First-principles data

r2SCAN+U and HSE06 run on CaBi₂MnO₆ (#146) finished: position of the strongest infrared absorption band = 401 cm^-1, integrated intensity of the strongest infrared absorption band = 1903 km/mol, total IR intensity = 10411 km/mol, highest infrared-active longitudinal optical mode frequency = 666 cm^-1
r2SCAN+U and HSE06 run on MnFeV₄O₁₂ (#5) finished: position of the strongest infrared absorption band = 666 cm^-1, integrated intensity of the strongest infrared absorption band = 9334 km/mol, total IR intensity = 19575 km/mol, highest infrared-active longitudinal optical mode frequency = 1013 cm^-1
r2SCAN and PBEsol+U run on Mn₂SnS₄ (#65) finished: position of the strongest infrared absorption band = 178 cm^-1, integrated intensity of the strongest infrared absorption band = 1139 km/mol, total IR intensity = 3036 km/mol, highest infrared-active longitudinal optical mode frequency = 329 cm^-1
r2SCAN run on Sc₂TiO₅ (#62) finished: position of the strongest infrared absorption band = 635 cm^-1, integrated intensity of the strongest infrared absorption band = 1801 km/mol, total IR intensity = 11448 km/mol, highest infrared-active longitudinal optical mode frequency = 888 cm^-1
r2SCAN run on Ca₂MgCrN₄ (#31) finished: position of the strongest infrared absorption band = 632 cm^-1, integrated intensity of the strongest infrared absorption band = 2365 km/mol, total IR intensity = 8977 km/mol, highest infrared-active longitudinal optical mode frequency = 936 cm^-1
r2SCAN+U and HSE06 run on BaNi₂(AsO₄)₂ (#148) finished: position of the strongest infrared absorption band = 751 cm^-1, integrated intensity of the strongest infrared absorption band = 2329 km/mol, total IR intensity = 6475 km/mol, highest infrared-active longitudinal optical mode frequency = 908 cm^-1
r2SCAN+U and HSE06 run on Fe₂ScF₉ (#164) finished: position of the strongest infrared absorption band = 501 cm^-1, integrated intensity of the strongest infrared absorption band = 2821 km/mol, total IR intensity = 6137 km/mol, highest infrared-active longitudinal optical mode frequency = 692 cm^-1
r2SCAN run on SiC (#186) finished: position of the strongest infrared absorption band = 800 cm^-1, integrated intensity of the strongest infrared absorption band = 1688 km/mol, total IR intensity = 2587 km/mol, highest infrared-active longitudinal optical mode frequency = 978 cm^-1 [measured: SiC (phase not stated): zone-centre LO phonon = 960 cm⁻¹ (single crystal, infrared Lorentz oscillator parameter)]